First-principles data

| Compound | Space group | System | Theory | Electron mobility at 900 K (AMSET) [cm²/(V s)] | μ_e (AMSET, 900 K, second-best axis) [cm²/(V s)] | Relative contribution of polar optical phonons to electron scattering in the pure crystal at 900 K [%] | Intrinsic electron–polar-phonon scattering rate at 900 K [per ps] | AMSET-calculated mobility at 900 K for an electron concentration of 10¹⁹ cm⁻³ [cm²/(V s)] | σ (AMSET, n_e = 10¹⁹ cm⁻³, T = 900 K) [S/cm] |
|---|---|---|---|---|---|---|---|---|---|
| rhombohedral Ba₃W₂O₉ | #167 | temperature: 900, bands: hse06, carriers: electrons, doping: 19 | AMSET without the carriers' screening of phonons (r2SCAN's bands fitted to HSE06's, without spin-orbit coupling) | 0.0 | 0.0 | 99 | 1732.6 | 0.0 | 0.00 |